Computed values

Y$_{5}$Rh$_{2}$Sn [I4/mcm] | DFT-r2SCAN | states at the Fermi level: 0.91 per eV per atom
SrZnGe [P-6m2] | DFT-r2SCAN | states at the Fermi level: 0.34 per eV per atom
TiCrB [C2/m] | DFT-r2SCAN | states at the Fermi level: 0.56 per eV per atom
K$_{3}$BaAc$_{2}$O$_{6}$ [C2/m] | DFT-r2SCAN | states at the Fermi level: 0.56 per eV per atom